1. SrOs2O6 (R32): r²SCAN theoretical E_g (direct) 0.94 eV